FeTa$_{6}$P$_{2}$ in P$\bar{6}$2m, shear strain of +3.38% between the [1$\bar{1}$00] and [11$\bar{2}$0] directions by PBEsol+DMFT → Sommerfeld coefficient γ 17.640 mJ/(mol K²)
Ni$_{5}$AsTe$_{2}$ in Fmmm by PBEsol+DMFT → Sommerfeld coefficient γ 16.208 mJ/(mol K²)
infinite-layer NiLaO$_{2}$, at 10 gigapascals by PBEsol+DMFT → Sommerfeld coefficient γ 24.628 mJ/(mol K²)
Bi$_{2}$TbLi$_{3}$ in P$\bar{3}$m1 by PET-OMat corrected by r2SCAN, by thermodynamic integration → melting point T$_{m}$ from a machine-learning potential with DFT corrections 1432 K, heat of fusion by a potential corrected by DFT 90.6 kJ/mol, solid-to-liquid volume change predicted by a DFT-corrected ML potential 10.0 %
Al$_{8}$Fe$_{4}$Ca in I4/mmm by PBEsol+DMFT at 600 K with a fixed double counting → spectral weight on magnetic ions normalised to the total at the poorer edge of the DMFT energy gap, assigned 0 if there is no gap or a broad band sets it 0.00 %, electronic heat capacity coefficient by DMFT 131.7 mJ/(mol K²)
SnAgY in P$\bar{6}$2m by DFT-r2SCAN → E_above_hull 19 meV/atom, cohesive energy (E$_{coh}$) 4.06 eV per atom, electronic density of states at the Fermi level N(E$_{F}$) 0.14 per eV per atom, Sommerfeld parameter γ from the bare DOS at E$_{F}$ 0.99 mJ/(mol K²), volumetric mass density 7.40 g/cm³, formation energy E$_{f}$ calculated with spin–orbit coupling (SOC) -0.650 eV per atom
Ga$_{4}$ScY in F$\bar{4}$3m by DFT-r2SCAN → E_above_hull 118 meV/atom, cohesive energy (E$_{coh}$) 3.83 eV per atom, electronic density of states at the Fermi level N(E$_{F}$) 0.35 per eV per atom, Sommerfeld parameter γ from the bare DOS at E$_{F}$ 4.86 mJ/(mol K²), volumetric mass density 6.23 g/cm³
Pa$_{2}$Se$_{4}$I in Ima2 by r2SCAN+rVV10 → E_above_hull 42 meV/atom, cohesive energy (E$_{coh}$) 5.15 eV per atom, electronic density of states at the Fermi level N(E$_{F}$) 0.28 per eV per atom, Sommerfeld parameter γ from the bare DOS at E$_{F}$ 4.69 mJ/(mol K²), volumetric mass density 7.31 g/cm³, formation energy E$_{f}$ calculated with spin–orbit coupling (SOC) -1.448 eV per atom
Cd$_{2}$MgS$_{3}$ in P$\bar{3}$m1 by DFT-PBEsol → lowest zone-centre optic mode frequency (negative when imaginary) 78.31 1/cm, α$_{V}$/3 (300 K) 16.98 10⁻⁶/K, in-plane (⊥ c) coefficient of linear thermal expansion at 300 K 16.54 10⁻⁶/K, linear expansion coefficient α$_{∥c}$ at 300 K 17.87 10⁻⁶/K, Grüneisen parameter at 300 K 2.041, isobaric heat capacity at 300 K 145.14 J/(mol K)
Pd$_{2}$Nb$_{3}$ in I4/mmm by DFT-r2SCAN → E_above_hull 24 meV/atom, cohesive energy (E$_{coh}$) 5.76 eV per atom, electronic density of states at the Fermi level N(E$_{F}$) 0.79 per eV per atom, Sommerfeld parameter γ from the bare DOS at E$_{F}$ 9.30 mJ/(mol K²), volumetric mass density 9.88 g/cm³ [experimental value: Nb0.6Pd0.4 (alloy, α-Mn type, I-43m): density = 10.2 g/cm³; Nb0.6Pd0.4 (alloy, σ, P42/mnm): Sommerfeld coefficient = 2.66 mJ/(mol K²)]
Sn$_{4}$SbTe$_{3}$ in I4/mmm by r2SCAN+rVV10 → E_above_hull 22 meV/atom, cohesive energy (E$_{coh}$) 3.22 eV per atom, electronic density of states at the Fermi level N(E$_{F}$) 0.41 per eV per atom, Sommerfeld parameter γ from the bare DOS at E$_{F}$ 7.68 mJ/(mol K²), volumetric mass density 6.64 g/cm³, formation energy E$_{f}$ calculated with spin–orbit coupling (SOC) -0.185 eV per atom
AgCuIn2S4 in I-42m by DFT-r2SCAN → lattice vibrational entropy at 50 K 48.0 J/(mol K), lattice vibrational entropy at 100 K 112.0 J/(mol K), lattice vibrational entropy at 200 K 212.0 J/(mol K), lattice vibrational entropy at 298 K 283.2 J/(mol K), lattice vibrational entropy at 600 K 416.8 J/(mol K), lattice vibrational entropy at 1000 K 516.8 J/(mol K)
amorphous Mo52Ta26Si22 by DFT-r2SCAN (remark: a learned potential made the glass) → density of states N(E$_{F}$) 0.64 per eV per atom, bare linear-in-T coefficient of the electronic specific heat 1.8 ×10⁻⁴ k_B/K per atom
Fe$_{2}$HfSc in P4/mmm by DFT-r2SCAN → E_above_hull 197 meV/atom, cohesive energy (E$_{coh}$) 4.92 eV per atom, electronic density of states at the Fermi level N(E$_{F}$) 0.76 per eV per atom, Sommerfeld parameter γ from the bare DOS at E$_{F}$ 7.20 mJ/(mol K²), volumetric mass density 8.52 g/cm³, formation energy E$_{f}$ calculated with spin–orbit coupling (SOC) -0.001 eV per atom
AlMo$_{2}$C in P6$_{3}$/mmc, same cell size and shape as Ta$_{2}$AlC by PBEsol+DMFT → Sommerfeld coefficient γ 5.748 mJ/(mol K²)
Mg3HgSe4 in Pmn21 by r2SCAN+rVV10 → C$_{V}$ at 50 K 69.6 J/(mol K), C$_{V}$ at 100 K 124.0 J/(mol K), C$_{V}$ at 200 K 171.2 J/(mol K), C$_{V}$ at 298 K 185.6 J/(mol K), C$_{V}$ at 600 K 196.0 J/(mol K), C$_{V}$ at 1000 K 198.4 J/(mol K)
FeSn2 in C2/m by DFT-r2SCAN → E_above_hull 196 meV/atom, cohesive energy (E$_{coh}$) 3.53 eV per atom, electronic density of states at the Fermi level N(E$_{F}$) 0.52 per eV per atom, Sommerfeld parameter γ from the bare DOS at E$_{F}$ 3.69 mJ/(mol K²), volumetric mass density 7.61 g/cm³, formation energy E$_{f}$ calculated with spin–orbit coupling (SOC) 0.198 eV per atom
CuHfB in Cmcm by DFT-r2SCAN → E_above_hull 22 meV/atom, cohesive energy (E$_{coh}$) 6.09 eV per atom, electronic density of states at the Fermi level N(E$_{F}$) 0.23 per eV per atom, Sommerfeld parameter γ from the bare DOS at E$_{F}$ 1.65 mJ/(mol K²), volumetric mass density 11.31 g/cm³, formation energy E$_{f}$ calculated with spin–orbit coupling (SOC) -0.605 eV per atom
Fe3SnV2(PO4)6 in P1 by r2SCAN+U → E_above_hull 53 meV/atom, electronic density of states at the Fermi level N(E$_{F}$) 0.25 per eV per atom, Sommerfeld parameter γ from the bare DOS at E$_{F}$ 20.9 mJ/(mol K²), volumetric mass density 3.63 g/cm³, formation energy E$_{f}$ calculated with spin–orbit coupling (SOC) -2.290 eV per atom
AlPd$_{8}$Sb$_{2}$ in Immm by DFT-r2SCAN → E_above_hull 33 meV/atom, cohesive energy (E$_{coh}$) 4.28 eV per atom, electronic density of states at the Fermi level N(E$_{F}$) 0.31 per eV per atom, Sommerfeld parameter γ from the bare DOS at E$_{F}$ 7.9 mJ/(mol K²), volumetric mass density 10.36 g/cm³, formation energy E$_{f}$ calculated with spin–orbit coupling (SOC) -0.498 eV per atom
Fe$_{12}$Gd$_{2}$P$_{7}$ in Pm by DFT-r2SCAN → E_above_hull 40 meV/atom, cohesive energy (E$_{coh}$) 4.72 eV per atom, electronic density of states at the Fermi level N(E$_{F}$) 0.47 per eV per atom, Sommerfeld parameter γ from the bare DOS at E$_{F}$ 23.3 mJ/(mol K²), volumetric mass density 7.32 g/cm³
Au$_{2}$CoLa$_{5}$(010) slab in Pbam, t$_{film}$ = 12.4 Å by PBEsol+DMFT → Sommerfeld coefficient γ 14.648 mJ/(mol K²)
HgCo(SCN)4 in I-4 by DFT-r2SCAN → lattice vibrational entropy at 50 K 71 J/(mol K), lattice vibrational entropy at 100 K 154 J/(mol K), lattice vibrational entropy at 200 K 286 J/(mol K), lattice vibrational entropy at 298 K 382 J/(mol K), lattice vibrational entropy at 600 K 580 J/(mol K), lattice vibrational entropy at 1000 K 741 J/(mol K)
Zr$_{3}$Te in Pm$\bar{3}$n by DFT-PBEsol → lowest zone-centre optic mode frequency (negative when imaginary) 93.16 1/cm, α$_{V}$/3 (300 K) 11.76 10⁻⁶/K, Grüneisen parameter at 300 K 1.971, isobaric heat capacity at 300 K 102.28 J/(mol K), S_298.15 161.36 J/(mol K)